Task: estimate the rev-vdW-DF2 result for FeCl2 (ferrous chloride) [#166] (remark: other calculations of this phase find no net moment).
Answer: net magnetic moment 4.00 μB per formula unit

Task: estimate the DFT-r2SCAN result for Li2PbO3 (lithium metaplumbate) [#15].
Answer: magnetic moment 0.00 μB/formula unit

Task: estimate the DFT-r2SCAN result for Cr7Ni2Sb8 [#8].
Answer: total magnetic moment per formula unit 22.86 μB

Task: estimate the DFT-PBEsol result for CdPt3O4 [#223].
Answer: net magnetic moment per f.u. 0.00 μ_B